Calculated properties

1. non-crystalline As22Ge21S6Se51: r2SCAN+rVV10 (remark: a learned potential made the glass) density 4.24 g/cm3
2. Na2Y3(TeO3)4Cl3 (C2/c): DFT-r2SCAN 11 component of the elastic stiffness tensor in Voigt notation 78.0 GPa, 12 component of the elastic stiffness tensor in Voigt notation 30.8 GPa, 13 component of the elastic stiffness tensor in Voigt notation 46.9 GPa, 22 component of the elastic stiffness tensor in Voigt notation 121 GPa, 23 component of the elastic stiffness tensor in Voigt notation 29.7 GPa, 33 component of the elastic stiffness tensor in Voigt notation 70.8 GPa
3. ScZrRh2 (110) (Fm-3m), 6.8 Å film: DFT-HSE06 electronic density of states near the Fermi level (within about 0.2 eV) 0.590 states/eV per atom
4. Cs2OSeCl4 (Cmcm): r2SCAN+rVV10 CBM effective mass 1.60 m_e
5. film of MoSi2(001) on tetragonal YSi2(001): r2SCAN+rVV10 work of separation W_sep 2.40 J m-2, shortest nearest-neighbour distance across the interface 2.24 angstrom, contact potential difference V_CPD 0.11 eV
6. LaZn2HgSi (Fmm2): r2SCAN+SOC electronic density of states near the Fermi level (within about 0.4 eV) 0.272 states/eV per atom, ΔE_mix vs. I4mm LaZn3Si and I4mm LaHg3Si -29.55 meV per atom
7. Ta3Ru (Immm): PET-OMat-S (machine-learned potential) lowest optical phonon frequency at Γ (imaginary shown as negative) 123.4 cm⁻¹
8. LiNbSeS (P-3m1): r2SCAN shifted to the HSE06 gap refractive index for 589 nm light polarised normal to the c axis 5.21, refractive index along the c axis at 589 nm 3.33
9. PaCoGe (F-43m), temperature: 900, bands: hse06, carriers: holes, doping: 19: phonons at Γ and the response to a field (r2SCAN) AMSET input static dielectric constant ε_0 61.5, effective POP energy 18 meV
10. Mo3Se4S2 (P3m1), (0001) surface, ending in Se over Mo, Se and S, from the bulk band edges: r2SCAN+rVV10 surface ionization potential (IP) 5.38 eV
11. Ba2Pd4GaSb3 (P-4m2): DFT-r2SCAN principal component of the electric field gradient at the barium site 1.26 ×10²¹ V/m², Ba quadrupolar asymmetry parameter η_Q 0.30, magnitude of the Ba quadrupole coupling constant 7.20 MHz, highest NQR transition frequency for Ba 3.65 MHz, principal component of the electric field gradient at the gallium site -2.21 ×10²¹ V/m², Ga quadrupolar asymmetry parameter η_Q 0.00
12. ZnSnP2(110)/trigonal Si3N4(10-10) heterojunction: r2SCAN+rVV10 with HSE06 band edges hole barrier from ZnSnP2 into Si3N4 1.95 eV, electron barrier from Si3N4 into ZnSnP2 -2.47 eV
13. Fm-3m HgF2(100) on F-43m AlSb(100): r2SCAN+rVV10 shortest nearest-neighbour distance across the interface 1.70 angstrom
14. Ba3LaIr2O9 (C2/c), (001) surface, ending in half a plane of BaO over O: DFT-r2SCAN surface energy σ 1.00 J m-2
15. SrAuF6 (C2/m): DFT-r2SCAN net magnetization 0.00 μB per atom
16. LiLa2Ge3 (Fmmm): r2SCAN+rVV10 density 6.09 g/cm3, energy above the lowest-energy combination of other phases 2 meV per atom, cohesion energy 4.56 eV per atom, total DOS at the Fermi energy 0.29 per eV per atom